[r2SCAN+rVV10] C6H11N3O3 [No. 4]: nearest neighbours (H–N) = 1.02 Å, nearest neighbours (C–H) = 1.09 Å, nearest neighbours (C–O) = 1.23 Å, nearest neighbours (C–N) = 1.33 Å